Calculated properties

Formula  Symmetry  Theory  Energy above the ground-state hull [meV atom⁻¹]  Atomization energy per atom [eV/atom]  Density of states at the Fermi level [per eV per atom]  Bare Sommerfeld coefficient [mJ/(mol K²)]  Calculated density [g/cm^3]  E_form (SOC) [eV/atom]
Y2Ir5GeB2  P4/mbm  r2SCAN meta-GGA  78  6.75  0.24  5.6  14.24  -0.715
Al9 Ir3 Sr2  No. 63  r2SCAN meta-GGA  0.0  4.83  0.28  9.4  6.67  -0.732